First-principles data

| Formula | Space group | Theory | Remark | Result |
|---|---|---|---|---|
| MnIrP | #216 | r2SCAN meta-GGA | - | unit-cell volume (Z = 4) 184.0 Å³ |
| SrCaP | #10 | HSE06+D3(BJ) | - | unit-cell volume (Z = 2) 216.8 Å³ |
| TaWN2 | Imm2 | DFT (PBEsol) | - | unit-cell volume (Z = 2) 82.61 Å³ |
| ZnGa2S4 | #111 | PET-OMAD-S (machine-learned potential) | - | unit-cell volume 141.6 Å³; number of atoms in the cell 7 |
| L10 VPt | - | DFT (PBEsol) | - | unit-cell volume 27.67 Å³; number of formula units Z 1; volume per atom 13.83 Å³ |
| CdZn3Te4 | #121 | HSEsol | - | unit-cell volume (16 atoms) 469.6 Å³ |
| C8H6N2O2S4 | #2 | rVV10 | - | unit-cell volume (22 atoms) 267.6 Å³; volume per atom 12.17 Å³ |
| CuSnSb2 | I-42d | BEEF-vdW | - | unit-cell volume (Z = 4) 502.6 Å³; volume per atom 31.41 Å³ |
| Sc3FeC4 | #71 | DFT (PBE) | - | unit-cell volume 178.0 Å³; number of formula units Z 2; volume per atom 11.13 Å³ |
| Mg6SeSTe4 | C2/m | PET-MAD-S 1.6 (machine-learned potential) | - | unit-cell volume (Z = 2) 572.8 Å³ |
| Rb2AcUTe4 | #10 | r2SCAN+rVV10 | - | unit-cell volume 328.9 Å³; number of formula units Z 1 |
| Ga2Al2S2Te3Se | #1 | DFT (PBEsol) | - | unit-cell volume 270.9 Å³; number of formula units Z 1 |
| Sb3Se2 | C2/m | r2SCAN meta-GGA | - | unit-cell volume 285.5 Å³; number of formula units Z 2; volume per atom 28.55 Å³ |
| AgLaYAl | F-43m | rev-vdW-DF2 | - | unit-cell volume 418.5 Å³; number of atoms in the cell 16 |
| Cu2Ga2TeS3 | #5 | HSE06 hybrid DFT | - | unit-cell volume (16 atoms) 334.7 Å³ |
| Ir2CoNi | #119 | BEEF-vdW | - | unit-cell volume 101.8 Å³; number of formula units Z 2 |
| MgZr3N | Pm-3m | r2SCAN meta-GGA | - | unit-cell volume (Z = 1) 92.26 Å³ |
| La2Se3 | #11 | r2SCAN meta-GGA | - | unit-cell volume 306.9 Å³; number of formula units Z 2 |
| RuPtNi3Al5 | P4mm | MS1 | - | unit-cell volume 125.7 Å³; number of formula units Z 1 |
| BaScS2Cl | #62 | r2SCAN+rVV10 | - | unit-cell volume 485.0 Å³; number of atoms in the cell 20 |
| LiCoAlF6 | #102 | r2SCAN+U | - | unit-cell volume (18 atoms) 185.0 Å³ |
| LaOBr | #129 | HSEsol | - | unit-cell volume 124.7 Å³; number of atoms in the cell 6 |
| HfSn3O8 | #5 | DFT (PBE) | - | unit-cell volume 615.3 Å³; number of formula units Z 2 |
| Bi3Te2Se | #156 | PET-OMAD-S+D3(BJ) (machine-learned potential) | - | unit-cell volume 361.7 Å³; number of formula units Z 2 |
| HfZrSi2O8 | P-42m | DFT (PBEsol) | - | unit-cell volume 119.3 Å³; number of formula units Z 1 |
| Mg3Y2Mn | #123 | r2SCAN meta-GGA | doubtful: it relaxed to a cell whose proportions differ from the given one's by over 8% | unit-cell volume 148.4 Å³; number of atoms in the cell 6 |
| CuPdOSe | P4/nmm | r2SCAN meta-GGA | - | unit-cell volume 123.0 Å³; number of formula units Z 2; volume per atom 15.38 Å³ |
| PbSe2 | #60 | SevenNet-0 (machine-learned potential) | doubtful | unit-cell volume (12 atoms) 366.9 Å³ |
| Zr2ReRh | #225 | r2SCAN+rVV10 | - | unit-cell volume 280.6 Å³; number of formula units Z 4 |
| RbAgS | #194 | r2SCAN+rVV10 | - | unit-cell volume 157.7 Å³; number of formula units Z 2; volume per atom 26.29 Å³ |
| KAgTa2Si4O14 | #35 | r2SCAN meta-GGA | - | unit-cell volume 1218 Å³; number of formula units Z 4; volume per atom 13.84 Å³ |
| Ba2HfTiO6 | #225 | DFT (PBE) | - | unit-cell volume 553.2 Å³; number of formula units Z 4 |